First-principles data

With r2SCAN+rVV10 shifted to the HSE06 gap, we obtain for triclinic C35H24Cu2N2O14 (space group P-1, #2) an index of refraction at 45° to the b-axis for a wavelength of 589 nm of 1.60, a refractive index at 589 nm at 54° to the c axis of 1.64 and a refractive index at 589 nm in a direction 25° from the a axis of 1.73.
Calculations on Ti2Ni3Zn2 (space group R-3m) with DFT (r2SCAN) yield a shortest Ni–Zn distance of 2.40 Å and a shortest Ti–Ni distance of 2.41 Å.
With DFT-PBEsol, we obtain for cubic LiHfCoGe (space group F-43m, #216) a static k value of 32.
With DFT (r2SCAN), we obtain for HfFeAl (space group P-62m) a magnitude of the Hf spin magnetic moment with spin-orbit coupling of 0.18 μB, a magnitude of the Fe spin magnetic moment with spin-orbit coupling of 1.94 μB and a total spin magnetization with SOC of 0.28 μB per formula unit.